Task: estimate the r2SCAN meta-GGA result for tetragonal Ti-Pt-In compound Ti2Pt2In (P4/mbm).
Answer: Vzz(Ti) 4.34 ×10²¹ V/m², Ti quadrupolar asymmetry parameter ηQ 0.39, magnitude of CQ(Ti) 25.9 MHz, position of the highest-frequency peak in the titanium NQR spectrum 5.47 MHz, Vzz(In) 6.98 ×10²¹ V/m² and In quadrupolar asymmetry parameter ηQ 0.00

Task: estimate the r2SCAN+rVV10 result for triclinic C18H20Br2N4O6 (P-1).
Answer: H–O nearest-neighbor distance 1.02 Å, H–N nearest-neighbor distance 1.03 Å, C–H nearest-neighbor distance 1.08 Å, C–O nearest-neighbor distance 1.22 Å, C–N nearest-neighbor distance 1.33 Å and closest C–C contact distance 1.38 Å